We ran r²SCAN on tetragonal PdPt<sub>5</sub>P (#123) and found that its V/N is 15.2 A^3/atom.

When ZnHPO4·H2O (P1) is calculated with r2SCAN+rVV10, the ΔE<sub>f</sub> is -1.69 eV per atom.

We ran r²SCAN on orthorhombic manganese antimonide (#51) and found that its ΔE<sub>f</sub> is -0.10 eV per atom. Measurements on MnSb (hexagonal, P63/mmc) find a formation enthalpy of -27.2 kJ/mol (298 K).

When trigonal CaLaPd<sub>2</sub>As<sub>2</sub> (#164) is calculated with HSE12s+SOC, the near-Fermi-level density of states (DOS, window half-width ≈ 0.2 eV) is 0.214 states/eV per atom.

When tetragonal Ba<sub>4</sub>SrAu<sub>2</sub>O<sub>8</sub> (#139) is calculated with r²SCAN, the static dielectric constant κ is 22.2.

When a N atom occupying a Te lattice site (N<sub>Te</sub>) in 2H-molybdenum ditelluride is calculated with HSE, the (0/-1) charge transition level above the VBM is 0.55 eV and the (0/-1) charge transition level below the CBM is 0.65 eV.

When a neutral Ni interstitial in Y2Ni4ZnAs3 (P-4m2) (30-atom cell) is calculated with r²SCAN, the near-Fermi-level density of states (DOS, window half-width ≈ 0.4 eV) is 0.497 states/eV per atom.

We ran r2SCAN+rVV10 on tetragonal Cu<sub>2</sub>FeInTe<sub>4</sub> (#82) and found that its bulk elastic modulus is 55 GPa.

When cubic TiFeNiAl (#216) ((001) plane strained biaxially by +3%) is calculated with PBEsol+DMFT, the largest long-lived d-shell local moment in the paramagnetic state is 0.530 Bohr magnetons, the instantaneous d-shell moment (maximum over sites) is 1.751 Bohr magnetons and the quasiparticle mass enhancement is 1.647.

When orthorhombic Hf<sub>5</sub>Pd<sub>9</sub>P<sub>7</sub> (#38) is calculated with r²SCAN, the resistivity × MFP, worst axis is 104 ×10⁻¹⁶ Ω m².

We ran r2SCAN+rVV10 on triclinic AgPb(BF<sub>4</sub>)F<sub>2</sub> (#1) and found that its m<sub>e</sub>* is 1.20 m₀.

When trigonal Li<sub>2</sub>TiN<sub>2</sub> (#164) (+2.4% uniaxial deformation along [1-100]) is calculated with LDA+U (remark: without LO-TO splitting), the highest optical phonon frequency at Γ is 689 cm-1.

When triclinic CsPOBrCl<sub>3</sub> (#1) is calculated with GGA-PBEsol, the computed E<sub>g</sub>^dir is 2.846 eV.

When tetragonal FrLiS (#129) is calculated with r2SCAN+SOC, the spin-splitting energy ΔE (VB) is 0.00 meV, the spin-splitting parameter α of the valence band is 0.00 eV Å, the conduction-band spin splitting is 0.00 meV and the conduction band spin splitting parameter α<sub>c</sub> is 0.00 eV Å.

When orthorhombic LaPd<sub>2</sub>Ga<sub>5</sub> (#71) is calculated with r²SCAN, the ratio of absorption cross-section to particle volume for a small sphere suspended in water at wavelengths of 400 to 700 nm is 15 μm²/μm³ and the ratio of absorption cross-section to particle volume for a small sphere suspended in water at wavelengths of 700 to 1350 nm is 4.6 μm²/μm³.

We ran r2SCAN shifted to the HSE06 gap+SOC on cubic Rb<sub>4</sub>U<sub>3</sub>SnS<sub>12</sub> (#229) and found that its absorption coefficient at 589 nm from direct transitions is 33 per μm and its ideal solar cell efficiency η (thickness L = 0.5 μm, direct absorption) is 22.5 %.

We ran r2SCAN+U on Co3SnO8 (P63mc) and found that its Co magnetic moment is 0.94 Bohr magnetons.

We ran r²SCAN on tetragonal EuBi<sub>2</sub>O<sub>4</sub>Cl (#123) and found that its principal component of the electric field gradient at the bismuth site is -24.2 ×10²¹ V/m², its asymmetry parameter of the electric field gradient at Bi is 0.00, its absolute value of the nuclear quadrupole coupling constant of bismuth is 247 MHz, its max. NQR freq. (Bi) is 41.1 MHz, its principal component of the electric field gradient at the oxygen site is 6.62 ×10²¹ V/m² and its asymmetry parameter of the electric field gradient at O is 0.88.

When the (100) facet of tetragonal Ir<sub>8</sub>Cu (#139) (4.0 Å thick layer) is calculated with HISS (remark: doubtful: it includes the strain energy of another functional's geometry), the surface energy γ is 3.11 J m⁻².

When orthorhombic carbon (#71) is calculated with r2SCAN+rVV10, the E<sub>exfol</sub> is 15.1 meV Å⁻², the energy per atom required to isolate a layer from the bulk is 21 meV/atom, the ionisation energy of the monolayer is 5.46 eV and the electron affinity of the monolayer is 4.39 eV.

When Nb2Rh3Pt3 (Pmmm) is calculated with r²SCAN, the elastic modulus c<sub>11</sub> is 417 GPa, the elastic modulus c<sub>12</sub> is 205 GPa, the elastic modulus c<sub>13</sub> is 206 GPa, the elastic modulus c<sub>22</sub> is 415 GPa, the elastic modulus c<sub>23</sub> is 208 GPa and the elastic modulus c<sub>33</sub> is 413 GPa.

When monoclinic LiSr<sub>3</sub>BiO<sub>6</sub> (#15) is calculated with r²SCAN, the n(Bi 6s) per atom summed over filled states is 0.9, the mean energy of the filled bismuth 6s states measured from the valence band edge is -8.04 eV, the n(Bi 6p) per atom summed over filled states is 1.1, the mean energy of the filled bismuth 6p states measured from the valence band edge is -3.37 eV, the n(O 2p) per atom summed over filled states is 5.2 and the mean energy of the filled oxygen 2p states measured from the valence band edge is -1.30 eV.

When the (001) facet of Ruddlesden-Popper K<sub>3</sub>Zn<sub>2</sub>F<sub>7</sub> (top layer F, then K) is calculated with r²SCAN, the surface energy γ is 0.23 J m⁻².

When triclinic La<sub>3</sub>Mo<sub>4</sub>O<sub>16</sub>F (#2) is calculated with r²SCAN, the ΔE<sub>f</sub> is -2.83 eV per atom.